First-principles data

| crystal | symmetry | method | result |
|---|---|---|---|
| ZrSrTeO$_{6}$ | P312 | GGA-PBEsol | unit cell volume (9 atoms) 132.9 Å³ |
| RbNaGe2O3 | R32 | r²SCAN | volume of the unit cell (hexagonal axes) 395.0 Å³; number of atoms in the cell 21 |
| InGaAlAs3 | P63mc | GGA-PBEsol | conventional cell volume 293.9 Å³; number of atoms in the cell 12; volume per atom 24.49 Å³ |
| ordered Mg$_{0.5}$Zn$_{0.5}$Lu | P4/mmm | MACE-MPA-0 (machine-learned potential) | volume of the conventional unit cell 94.71 Å³; number of atoms in the cell 4 |
| BiIn$_{2}$Au$_{3}$ | Cmcm | SevenNet-l3i5 (machine-learned potential) | unit-cell volume 581.8 Å³; number of atoms in the cell 24; volume per atom 24.24 Å³ |
| beta-Zr$_{2}$N$_{2}$S | - | GGA-PBE | unit cell volume (Z = 2) 147.9 Å³ |
| Zr$_{5}$Sc$_{2}$Li$_{2}$N$_{8}$ | P3m1 | r²SCAN | unit-cell volume 192.8 Å³; number of atoms in the cell 17 |
| SnGe$_{7}$SeTe$_{7}$ | Cm | r²SCAN | volume of the unit cell 902.8 Å³; number of formula units Z 2 |
| MoW$_{2}$Ge$_{3}$Si$_{3}$ | I4mm | revTPSS | cell volume 253.1 Å³; number of formula units Z 2 |
| Sc$_{5}$O$_{7}$ | C2/m | r2SCAN+rVV10 | volume of the conventional unit cell 260.2 Å³; number of atoms in the cell 24 |
| rock-salt CsF | Fm-3m | GGA-PBEsol | cell volume (Z = 4) 211.4 Å³ |
| GeS | Cmcm | r2SCAN+D4 | volume of the conventional unit cell (Z = 4) 193.4 Å³; volume per atom 24.18 Å³ |
| In$_{2}$LaNaI$_{6}$ | R3 | HSE06 | unit cell volume (hexagonal axes, Z = 3) 1392 Å³ |
| SnMg$_{2}$SrSi | I4mm | r²SCAN | unit cell volume 252.9 Å³; number of atoms in the cell 10 |
| Ba2SnAs2Se6 | P-3 | r²SCAN | unit cell volume (11 atoms) 348.6 Å³ |
| Ga$_{3}$NiMg$_{3}$ | C2/m | r²SCAN | conventional cell volume (Z = 4) 499.5 Å³ |